compound; space group; method; result
CsCu₄Se₃; P4/mmm; r²SCAN+rVV10; "unit cell volume (8 atoms) 164.6 Å³; volume per atom 20.57 Å³"
La₄NiPdN₄; Cmmm; DFT (PBEsol); "unit cell volume 338.8 Å³; number of atoms in the cell 20"
silver lanthanum tungstate (LaAgW₂O₈); I-4; hybrid DFT (HSE06); conventional cell volume (24 atoms) 342.3 Å³
vanadium pentasulfide (V₂S₅); I4/mmm; PET-OMat-S (machine-learned potential); "cell volume V (14 atoms) 414.9 Å³; volume per atom 29.63 Å³"
Ca₄CdSb₄; Cmce; r²SCAN+rVV10; unit cell volume (Z = 4) 1051 Å³
SrZrPI; R3m; MACE-MPA-0 (machine-learned potential); conventional cell volume (hexagonal axes, Z = 3) 326.3 Å³
Zr₃SnN₂; P6₃/mmc; DFT (r2SCAN); "cell volume V 185.3 Å³; number of atoms in the cell 12"
Cd(BF₄)I; C2; vdW-DF-cx; volume of the unit cell (Z = 2) 279.6 Å³
Cd₂TeSe; P-4m2; OFR2; "cell volume 124.4 Å³; number of formula units Z 1"
NaI; Fm-3m; RPBE; "cell volume V 298.5 Å³; number of formula units Z 4"
SrAgSeBr; P4/nmm; DFT (PBE); unit cell volume (8 atoms) 214.0 Å³
3R-MoSSe; R3m; DFT (LDA); conventional cell volume (hexagonal axes, 9 atoms) 162.0 Å³